{"formula": "Cu₄B₁₂S₇", "sg": "I2₁2₁2₁", "xc": "r²SCANh", "total spin moment [μB/formula unit]": 0.00}
{"formula": "AlScY₂Li₂P₂N₈", "sg": "P-4", "xc": "PBE0", "magnetic moment [μB/formula unit]": 0.00}